Simulation summary

ordered Hg0.5Cd0.5Se [No. 31], temperature: 300 K
functional: r2SCAN+rVV10
median mean free path of heat carriers: 5.2 nm
median group velocity of heat-carrying phonons: 1.4 km s⁻¹
median lifetime of heat-carrying phonons: 3.3 ps

antimony(III) telluride (Sb2Te3) [No. 164], temperature: 300 K
functional: r2SCAN+rVV10
median mean free path of heat carriers: 18 nm
median group velocity of heat-carrying phonons: 1.4 km s⁻¹
median lifetime of heat-carrying phonons: 13 ps

MnPtSe4 [No. 12], temperature: 300 K
functional: r2SCAN+rVV10
median mean free path of heat carriers: 55 nm
median group velocity of heat-carrying phonons: 2.1 km s⁻¹
median lifetime of heat-carrying phonons: 23 ps

CuAuS4 [P2/c], at 600 K
functional: r²SCAN
median mean free path of heat carriers: 41 nm
median group velocity of heat-carrying phonons: 2.2 km s⁻¹
median lifetime of heat-carrying phonons: 16 ps

Mn2CrO4 [No. 15], temperature: 600 K
functional: r2SCAN+U
median mean free path of heat carriers: 37 nm
median group velocity of heat-carrying phonons: 3.5 km s⁻¹
median lifetime of heat-carrying phonons: 9.0 ps

BaDy2PdO5 [No. 127], temperature: 300 K
functional: r²SCAN
median mean free path of heat carriers: 10 nm
median group velocity of heat-carrying phonons: 2.5 km s⁻¹
median lifetime of heat-carrying phonons: 4.6 ps

ordered Mg0.25Cd0.75O [No. 65], temperature: 300 K
functional: r²SCAN
median mean free path of heat carriers: 62 nm
median group velocity of heat-carrying phonons: 2.8 km s⁻¹
median lifetime of heat-carrying phonons: 15 ps

La2NI3 [No. 12], temperature: 300 K
functional: r2SCAN+rVV10
median mean free path of heat carriers: 17 nm
median group velocity of heat-carrying phonons: 1.5 km s⁻¹
median lifetime of heat-carrying phonons: 11 ps